Computed values

We ran r2SCAN with spin-orbit coupling in second variation on NbCoP (space group Pnma) and found that its orbital magnetic moment of the most magnetic atom (r2SCAN) is 0.028 μ_B. When Rb₂MnICl₃ (space group I4mm) is calculated with r2SCAN with spin-orbit coupling in second variation, the orbital magnetic moment of the most magnetic atom (r2SCAN) is 0.004 μ_B.